Calculated properties

* MnZrO<sub>3</sub> (R3c, No. 161): MS2 total spin moment per formula unit 0.00 μB
* CuBe<sub>2</sub>GaTe<sub>4</sub> (I-42m, No. 121): HSE06+D3 net magnetic moment 0.00 μB per formula unit
* CrOCl (Pmmn): vdW-DF-C09 net magnetisation per formula unit 3.0 μB
* low-temperature CrI<sub>3</sub>: r2SCAN+rVV10 magnetic moment per formula unit 3.0 μB
* wurtzite MgSe (P63mc): HSE06+D3 net magnetisation per formula unit 0.00 μB
* TlIO<sub>3</sub> (R3m, No. 160): r2SCAN+rVV10 magnetic moment 0.00 μB per formula unit
* Li2TiV2O5 (C2/m): r²SCAN total magnetic moment 0.00 μB per formula unit
* Cl2O4 (P212121): r2SCAN+D4 total magnetic moment 0.00 μB per formula unit
* Mg<sub>3</sub>W<sub>3</sub>Si<sub>4</sub>O<sub>10</sub>S<sub>6</sub>F<sub>2</sub> (P1, No. 1): r2SCAN+rVV10 magnetic moment 0.00 μB per formula unit
* Rh<sub>2</sub>Pd<sub>13</sub> (P-1, No. 2): r²SCAN (remark: doubtful) total spin moment per formula unit 8.43 μB
* VFe<sub>4</sub>AlSi<sub>2</sub> (P4/mmm, No. 123): r²SCAN magnetic moment per formula unit 0.00 μB
* Ga<sub>2</sub>V<sub>2</sub>O<sub>7</sub> (C2/m, No. 12): r2SCAN+rVV10 (remark: another spin order may be lower) magnetic moment 2.00 μB per formula unit
* CaCuO2 (Pmmn): GGA-PBEsol (remark: another spin order may be lower) magnetic moment 1.0 μB/formula unit
* Ti<sub>4</sub>PtAuC<sub>3</sub> (P2<sub>1</sub>/m, No. 11): r²SCAN total magnetic moment 0.00 μB/formula unit
* Mo4Co3Ni3 (P3m1): r²SCAN (remark: another spin order may be lower) total magnetic moment per formula unit 6.47 μB
* VCu2 (I4/mmm): r²SCAN net magnetisation per formula unit 0.00 μB